Calculated properties

With r2SCAN with HSE06 band edges, we obtain for Au deposited on BP(001) (remark: this method failed a lab check: a barrier's change between two contacts on one III–V crystal; this method failed a lab check: a barrier's change between two nitrides or other such compounds on Si or Ge) a Schottky barrier Φ_n of 1.03 eV and a Schottky barrier Φ_p of 0.92 eV. In the lab, Au on BP shows a Schottky barrier for holes of 0.87 eV (300 K, p-type, atomically clean surface, photoresponse).
Calculations on Ni(111)/Ga₂O₃(010) (β-gallia type) with r2SCAN+rVV10 with HSE06 band edges yield a Schottky barrier Φ_n of 1.28 eV. In the lab, Ni on Ga2O3 shows a Schottky barrier for electrons of 1.13 eV (film, XPS).
Calculations on I41md NbP(001) on Pnma Sr2Sn(100) with r2SCAN+rVV10 with HSE06 band edges (remark: this method failed a lab check: a barrier's change between two metals on one substrate) yield a Schottky barrier Φ_n of -0.0862 eV and a Schottky barrier Φ_p of 0.614 eV.
With r2SCAN+rVV10 with HSE06 band edges, we obtain for monolayer SnO on Pb(100) (remark: this method failed a lab check: a barrier's change between two contacts, against spectra) a Schottky barrier Φ_n of 1.68 eV and a Schottky barrier Φ_p of 2.308 eV.
Calculations on Ca₃SiO(110) (Pnma) with an In(101) (I4/mmm) overlayer with r2SCAN+rVV10 with HSE06 band edges (remark: this method failed a lab check: a barrier's change between two metals on one substrate) yield a Schottky barrier Φ_n of 0.765 eV and a Schottky barrier Φ_p of -0.212 eV.
With r2SCAN+rVV10 with HSE06 band edges, we obtain for AlAs(110) (F-43m) with a Ni₃Se₂(10-11) (R32) overlayer (remark: this method failed a lab check: a barrier's change between two metals on one substrate) a Schottky barrier Φ_n of 0.64 eV and a Schottky barrier Φ_p of 1.34 eV.
With r2SCAN with hybrid band edges, we obtain for 4H-SiC with an a-NbO₁.₈₂N₀.₄₅ overlayer (remark: a learned potential made the glass; this method failed a lab check: barrier for electrons) a ΔE_c (barrier for electrons) of -0.713 eV.
Calculations on Ge with an a-Nb₀.₈Hf₀.₂O₂.₄ overlayer with r2SCAN with hybrid band edges (remark: a learned potential made the glass; this method failed its lab check) yield a ΔE_c (barrier for electrons) of 1.115 eV and a ΔE_v (barrier for holes) of 3.405 eV.